Simulation summary

Calculations on ordered ZnTe0.8Se0.2 (P3m1) with r²SCAN+rVV10 yield a 4p-projected electron count per Se site in the occupied bands of 5.1 and an occupied Se 4p band centre relative to the VBM of -3.10 eV. With r²SCAN, we obtain for V3Ru5 (Cmmm) a 3d-projected electron count per V site in the occupied bands of 3.8, an occupied V 3d band centre relative to EF of -2.43 eV, a 4d-projected electron count per Ru site in the occupied bands of 7.3 and an occupied Ru 4d band centre relative to EF of -2.97 eV. Calculations on sarcopside-type Ni3(PO4)2 with r²SCAN+U yield a 3d-projected electron count per Ni site in the occupied bands of 8.2, an occupied Ni 3d band centre relative to the VBM of -2.52 eV, a 3p-projected electron count per P site in the occupied bands of 1.0, an occupied P 3p band centre relative to the VBM of -5.70 eV, a 2p-projected electron count per O site in the occupied bands of 5.1 and an occupied O 2p band centre relative to the VBM of -3.54 eV. Calculations on Ba2MgAsP (Cmc21) with r²SCAN+rVV10 yield a 3p-projected electron count per P site in the occupied bands of 5.0 and an occupied P 3p band centre relative to the VBM of -1.44 eV.